First-principles data

PET-OMat-S (machine-learned potential) run on tetragonal Cs2BaSnI6 (P4/m) finished: volume of the conventional unit cell (Z = 1) = 536.3 Å³
r²SCAN+rVV10 run on trigonal ordered SnI1.75Br0.25 (P3m1) finished: conventional cell volume (12 atoms) = 476.9 Å³